DFT results

Q: What does vdW-DF3-opt1 give for the V-Rh-Ga compound V6RhGa [Pm-3]?
A: The volume of the conventional unit cell (Z = 1) is 105.4 Å³.

Task: estimate the GGA-PBEsol result for Pb3Hf2O7 [I4/mmm].
Answer: volume of the conventional unit cell (Z = 2) 351.3 Å³ and volume per atom 14.64 Å³

Q: What does r²SCAN give for cadmium zinc selenide (Cd3ZnSe4) [P21]?
A: The volume of the conventional unit cell is 435.6 Å³ and the number of formula units Z is 2.

Q: What does r²SCAN+D4 give for GeSb6Te2 [P-3m1]?
A: The volume of the conventional unit cell (Z = 1) is 263.3 Å³.

Q: What does MS2 give for C [Fd-3m]?
A: The volume of the conventional unit cell (8 atoms) is 44.79 Å³.

Q: What does GGA-PBEsol give for cesium rubidium iodide (CsRb2I3) [P-3m1]?
A: The volume of the conventional unit cell is 305.6 Å³, the number of formula units Z is 1 and the volume per atom is 50.94 Å³.

Q: What does revPBE give for 3C-SiC [F-43m]?
A: The volume of the conventional unit cell is 84.19 Å³, the number of atoms in the cell is 8 and the volume per atom is 10.52 Å³.

Task: estimate the GGA-PBE result for VBeGe [Pnma].
Answer: volume of the conventional unit cell 145.1 Å³ and number of formula units Z 4

Q: What does r²SCAN+rVV10 give for potassium gold sulfide (KAuS5) [Ibam]?
A: The volume of the conventional unit cell (56 atoms) is 1360 Å³.

Task: estimate the r²SCAN result for zirconium vanadium chromium germanide (Zr4V3CrGe4) [C2/m].
Answer: volume of the conventional unit cell 400.4 Å³ and number of atoms in the cell 24

Task: estimate the r²SCAN+rVV10 result for GaBi [P4/nmm].
Answer: volume of the conventional unit cell 107.5 Å³, number of atoms in the cell 4 and volume per atom 26.88 Å³

Q: What does PBE+U give for Gd6Pd13Zn4 [Im-3m]?
A: The volume of the conventional unit cell (Z = 2) is 883.2 Å³.

Task: estimate the GAM result for SrSbO2Cl [Cmcm].
Answer: volume of the conventional unit cell 401.1 Å³ and number of atoms in the cell 20

Task: estimate the EAM (force field) result for the Ti-Mo compound Ti4Mo3 [Cm].
Answer: volume of the conventional unit cell (14 atoms) 233.0 Å³

Task: estimate the PET-OMat-S (machine-learned potential) result for the Nb-Pt-Zn compound NbPt6Zn [P4/mmm].
Answer: volume of the conventional unit cell (8 atoms) 124.5 Å³

Task: estimate the r²SCAN result for the Nb-Mn-Ru compound Nb4MnRu [Pmmn].
Answer: volume of the conventional unit cell 192.1 Å³, number of atoms in the cell 12 and volume per atom 16.01 Å³

Q: What does r²SCAN give for HfSnGe2O8 [Cmmm]?
A: The volume of the conventional unit cell (24 atoms) is 259.6 Å³ and the volume per atom is 10.82 Å³.

Task: estimate the r²SCAN result for manganese cobalt germanide (MnCo3Ge) [R3m].
Answer: volume of the conventional unit cell (hexagonal axes, Z = 3) 176.7 Å³

Task: estimate the GGA-PBE result for manganese cobalt beryllium silicide (Mn2Co4BeSi) [P4/mmm].
Answer: volume of the conventional unit cell 84.96 Å³ and number of atoms in the cell 8

Task: estimate the GGA-PBE result for niobium phosphide (NbP) [I41md].
Answer: volume of the conventional unit cell (8 atoms) 127.8 Å³

Task: estimate the PET-OMat-S (machine-learned potential) result for niobium molybdenum nitride (NbMoN2) [Pmm2].
Answer: volume of the conventional unit cell (Z = 1) 42.45 Å³

Task: estimate the HSE result for K8SrCaW4ReO20(AsO4) [P1].
Answer: volume of the conventional unit cell 776.4 Å³, number of atoms in the cell 40 and volume per atom 19.41 Å³

Task: estimate the GGA-PBEsol result for copper mercury thallium selenide (CuHg2TlSe4) [Cm].
Answer: volume of the conventional unit cell (Z = 2) 431.5 Å³

Task: estimate the HSE result for Ga4InSbP4 [Cm].
Answer: volume of the conventional unit cell 458.6 Å³ and number of formula units Z 2